At the PBE+U level, MgMn2F10 [C2] shows a conventional cell volume (Z = 2) of 347.6 Å³.
According to SevenNet-l3i5+D3(BJ) (machine-learned potential), rhombohedral K₂ClBr [R-3m] has a conventional cell volume (hexagonal axes) of 395.4 Å³, a number of atoms in the cell of 12 and a volume per atom of 32.95 Å³.
At the r2SCAN+rVV10 level, triclinic HgGaCl [P-1] shows a conventional cell volume (Z = 2) of 161.8 Å³ and a volume per atom of 26.97 Å³.
At the GGA-PBE level, AgNiSn2 [P-3m1] shows a conventional cell volume (4 atoms) of 81.37 Å³.
According to r²SCAN, bcc Co has a conventional cell volume (2 atoms) of 21.92 Å³.
According to r²SCAN, tetragonal Ba₂HFI₂ [P-4m2] has a conventional cell volume of 175.2 Å³, a number of formula units Z of 1 and a volume per atom of 29.20 Å³.
At the GGA-PBEsol level, PmAu4Zn2 [I4/mmm] shows a conventional cell volume of 252.1 Å³, a number of atoms in the cell of 14 and a volume per atom of 18.01 Å³.
At the PBE+D3(BJ) level, antifluorite Mg₂C shows a conventional cell volume of 155.9 Å³ and a number of atoms in the cell of 12.
According to r2SCAN+rVV10, triclinic C₁₂H₁₆Cl₂N₂O [P-1] has a conventional cell volume (66 atoms) of 642.2 Å³.
At the GGA-PBEsol level, orthorhombic BaIr₂In₅ [Immm] shows a conventional cell volume of 378.0 Å³, a number of atoms in the cell of 16 and a volume per atom of 23.63 Å³.
According to HSE06, hexagonal TlY₃N₂ [P6₃/mmc] has a conventional cell volume (12 atoms) of 226.1 Å³ and a volume per atom of 18.84 Å³.
At the PET-OMat-S (machine-learned potential) level, rhombohedral Ti₄Ru [R-3m] shows a conventional cell volume (hexagonal axes, 15 atoms) of 241.5 Å³ and a volume per atom of 16.10 Å³.